Simulation summary

Within r²SCAN+rVV10, Ca3SnSe4 in P4/mmm (at 600 K) is found to have a volumetric specific heat at constant volume of 1.57 MJ/(m³ K). Cu3Mo2O9 in P-1, No. 2 (at a temperature of 300 K) was studied in r²SCAN, where its volumetric specific heat at constant volume equals 2.33 MJ/(m³ K). Within r²SCAN, GeSi2O6 in C2/c, No. 15 (at a temperature of 300 K) is found to have a volumetric specific heat at constant volume of 1.86 MJ/(m³ K). Within r²SCAN, thallium(I) orthoborate in P63/m, No. 176 (at a temperature of 300 K) is found to have a volumetric specific heat at constant volume of 1.62 MJ/(m³ K).